DFT results

r2SCAN+rVV10 run on Cl3 Cs1 Sr1 (space group P4/mbm) finished: formation energy = -2.69 eV per atom
r2SCAN run on kotulskite (PdTe) finished: formation energy = -0.35 eV per atom [experiment: formation enthalpy = -39 kJ/mol (298 K)]
r2SCAN+rVV10 run on KBaBi2O6 (space group I-42m) finished: formation energy = -1.73 eV per atom
r2SCAN+rVV10 run on B2 Pd1 S4 (space group I4/m) finished: formation energy = -0.48 eV per atom
r2SCAN run on Na3 Nb1 O4 (space group P63mc) finished: formation energy = -2.39 eV per atom
r2SCAN+rVV10 run on CsTl2TaTe4 (space group I-42m) finished: formation energy = -0.58 eV per atom
r2SCAN+rVV10 run on Al1 Be2 H2 O10 Sc1 Si2 (space group Pc), spin polarisation off finished: formation energy = -2.89 eV per atom
r2SCAN0 run on Ca1 F6 Th1 (space group P-6m2) finished: formation energy = -4.40 eV per atom
PBEsol run on Cd2 Mg6 Rh1 (space group P-62m) finished: formation energy = -0.20 eV per atom
r2SCAN run on Cu1 Ga1 Te2 (space group C222) finished: formation energy = -0.34 eV per atom [experiment: Cu1 Ga1 Te2 (I-42d): formation enthalpy = -168.2 kJ/mol, or -0.4358 eV/atom]
HSE06 run on KBiOSe (space group P4/nmm) finished: formation energy = -0.97 eV per atom
HSE06 run on P1 Rh1 S1 (space group P213) finished: formation energy = -0.96 eV per atom